Computed values

compound	symmetry	system	functional	surface formation energy [J/m²]
Mg3Zn2Ga3	Cmcm	(001) surface	r2SCAN	0.78
Cd31SnSe24S8	Cm	(110) surface	r2SCAN	0.30
NbV3O10	P21	(001) surface	r2SCAN	0.43
HfTaAlC	P-6m2	(20-21) surface	LDA	2.47
SrAgVO4 (010) surface	P2_1/m	top layer O, then SrAgVO2	r2SCAN	0.38
RhCu3Al6 (11-20) surface	P3m1	8.3-Å-thick slab	PBEsol	1.45
AgScSe2 (10-17) surface	R-3m	-	r2SCAN	0.39
Sr2Ir (331) surface	Fm-3m	-	r2SCAN	0.61
InHf2NS2 (0001) surface	R-3m	-	r2SCAN	0.27
PrFe4B4	P42/n	(100) surface	r2SCAN	2.01
Ti2V4O9 (10-14) surface	P-3c1	-	r2SCAN	1.69
BaNpO2(PO4)·H2O (110) surface	P2_1/c	top layer OH (out of BaO2PH), then H, H (out of NpO3H), O, OH (out of O2H), O (out of BaO), BaO (out of BaO3H), NpO3 (out of NpO3H), Np, P, BaOP (out of BaO2PH) and O	r2SCAN	0.59
Cs2MgGe4 (011) surface	Pccn	-	r2SCAN	0.16
SrZn2P2 (100) surface	I4/mmm	11.7-Å-thick slab	PBEsol	0.96
CaTlBi2 (311) surface	P4/mmm	-	r²SCAN+rVV10	0.55
HfMoN (001) surface	P4/nmm	-	r2SCAN	1.57